[r²SCAN+rVV10] monoclinic LaIn15Sb16 in Cm: mass density = 5.63 g/cm³, energy relative to the most stable decomposition products = 65 meV per atom, cohesive energy per atom = 2.97 eV per atom
[WC] hexagonal RhCu7 in P-6m2, P = 10 GPa: DOS near EF (about ±0.2 eV) = 0.375 states/eV per atom
[DFT-PBEsol] K2Pt4SeS5 in Cm, on the lattice of Rb2Pt4SeS5: CBM effective mass = 0.45 m0
[r²SCAN+rVV10] rhombohedral W7Co6 in R-3m, (10-11)-oriented surface, 4.1 Å thick film (remark: doubtful: it includes the strain energy of another functional's geometry): surface formation energy = 3.9 J/m2
[r²SCAN+rVV10] monoclinic In31NbTe16Se32 in Cm, (110)-oriented surface (remark: may be polar): surface formation energy = 0.4 J/m2
[r²SCAN+rVV10] monoclinic Nb2NiSe2S4 in C2/m: interband part of Im ε(ω) at a photon energy of 0.5 eV = 7.6, interband part of Im ε(ω) at a photon energy of 0.75 eV = 7.4, interband part of Im ε(ω) at a photon energy of 1 eV = 4.6, interband part of Im ε(ω) at a photon energy of 1.25 eV = 6.7, interband part of Im ε(ω) at a photon energy of 1.5 eV = 6.2, interband part of Im ε(ω) at a photon energy of 2 eV = 9.5
[r²SCAN+U] MnO2 in I4/m, at 300 K: phonon frequency at which cumulative κ_lat reaches 50% of the total = 102 1/cm, phonon frequency at which cumulative κ_lat reaches 90% of the total = 259 1/cm
[DFT-r2SCAN] monoclinic Mg3AuBi in P2_1/m: Fermi-level density of states = 0.31 per eV per atom
[DFT-r2SCAN] orthorhombic NiCuAuZn in Pmmm: ħΩ_p = 5.4 eV, root mean square electron velocity on the Fermi surface = 0.79 ×10⁶ m/s, spin-summed density of states at the Fermi energy = 0.24 per eV per atom, Eliashberg coupling constant λ = 0.13, λtr = 0.15, phonon energy at which the cumulative transport electron-phonon coupling reaches half its total = 13 meV
[DFT-r2SCAN] cubic ScRhPtSn in F-43m: orbital-resolved DOS at EF for Sc 3d (eV⁻¹ per Sc atom) = 0.40, orbital-resolved DOS at EF for Rh 4d (eV⁻¹ per Rh atom) = 0.79, orbital-resolved DOS at EF for Pt 5d (eV⁻¹ per Pt atom) = 0.36, orbital-resolved DOS at EF for Sn 5s (eV⁻¹ per Sn atom) = 0.074, orbital-resolved DOS at EF for Sn 5p (eV⁻¹ per Sn atom) = 0.39
[PET-OMat-S (machine-learned potential)] rhombohedral ZnSe in R3m, +2% (0001) biaxial strain, out-of-plane dimension fixed: softest optical mode frequency at q = 0 (negative if unstable) = 44.05 1/cm
[LAK] Magnéli phase V5O9 in P-1: heat of formation = -2.7 eV per atom [observed: formation enthalpy = -3380.4 kJ/mol (298 K)]